r²SCAN predicts that orthorhombic Ga₃PdSr in Cmcm has a total spin moment per formula unit of 0.00 μB.

r²SCAN gives CuHfMoS4 in Imma a total spin moment per formula unit of 0.00 μB.

GGA-PBEsol predicts that C15 Fe₂Zr has a total spin moment per formula unit of 2.94 μB.

r2SCAN+SOC predicts that monoclinic UNa₂O₃ in C2/m has a total spin moment per formula unit of 1.90 μB.

r²SCAN predicts that monoclinic CeLa₂O₅ in P2₁/m has a total spin moment per formula unit of 0.00 μB.

r²SCAN predicts that NaInPb2 in P4/mmm has a total spin moment per formula unit of 0.00 μB.

r2SCAN+U predicts that trigonal RhCrAsO₆ in P-31c has a total spin moment per formula unit of 2.00 μB.

r²SCAN gives trigonal Ca₁₈B₇N₇F₃₆ in P3 a total spin moment per formula unit of 0.00 μB.

r²SCAN predicts that rhombohedral V₃CdO₇ in R-3 has a total spin moment per formula unit of 0.00 μB.

r²SCAN gives trigonal La₆As₂PF₆ in P-31m a total spin moment per formula unit of 0.00 μB.

GGA-PBEsol gives 2H-copper scandium oxide in P6₃/mmc a total spin moment per formula unit of 0.00 μB.

r2SCAN+rVV10 gives trigonal RhLaTeO₆ in P312 a total spin moment per formula unit of 0.00 μB.

r2SCAN+rVV10 predicts that PtHfS4 in P-3m1 has a total spin moment per formula unit of 0.00 μB.

r2SCAN+rVV10 gives orthorhombic potassium lead chloride (KPb₂Cl₅) in Cmmm a total spin moment per formula unit of 0.00 μB.

r2SCAN+U predicts that Ca2GdMoO6 in P21/c has a total spin moment per formula unit of 8.0 μB.

r2SCAN+rVV10 gives tetragonal Sn₂YBaSe in P4/nmm a total spin moment per formula unit of 0.00 μB.

AM05 predicts that monoclinic Fe₂SiGe in P2₁ (remark: other calculations of this phase find no net moment) has a total spin moment per formula unit of 1.86 μB.

PBE+U predicts that rhombohedral Mn₈NaO₁₃ in R-3 (remark: another spin order may be lower) has a total spin moment per formula unit of 31.00 μB.

r2SCAN+rVV10 predicts that rhombohedral GaSiTe in R-3m has a total spin moment per formula unit of 0.00 μB.

rev-vdW-DF2 predicts that hexagonal Hf₂B₂Bi in P-6m2 has a total spin moment per formula unit of 0.00 μB.

PBEsol+U gives tetragonal AlGd₃ in P4mm (remark: not the ground state) a total spin moment per formula unit of 0.00 μB.

r²SCAN gives monoclinic U₂PbS₅ in P2₁/c a total spin moment per formula unit of 4.0 μB.

r²SCAN gives orthorhombic MnHg₄Se₂Te₃ in Imm2 (remark: not the ground state) a total spin moment per formula unit of 4.97 μB.

HSE06 gives orthorhombic PtCs₂As₂ in Cmcm a total spin moment per formula unit of 0.00 μB.

r2SCAN+rVV10 predicts that cubic AuMo₂Se₄ in Fd-3m (remark: not the ground state) has a total spin moment per formula unit of 4.99 μB.

r2SCAN+rVV10 gives La2YCoBi in P4/mmm a total spin moment per formula unit of 0.00 μB.

r²SCAN gives monoclinic Fe₂Cd₂O₅ in Cc a total spin moment per formula unit of 0.00 μB.

r²SCAN predicts that cubic NpCdRb₂O₆ in Fm-3m has a total spin moment per formula unit of 0.99 μB.

r2SCAN+rVV10 gives orthorhombic BeMgS₂ in Pmn2₁ a total spin moment per formula unit of 0.00 μB.

LDA predicts that hexagonal Ni₃Fe₂Ca in P6/mmm has a total spin moment per formula unit of 7.07 μB.

r²SCAN predicts that rhombohedral Zr₃HfCs₂O₉ in R3m has a total spin moment per formula unit of 0.00 μB.

r²SCAN gives monoclinic Ni₄Co₃Hf₂ in C2/m a total spin moment per formula unit of 0.00 μB.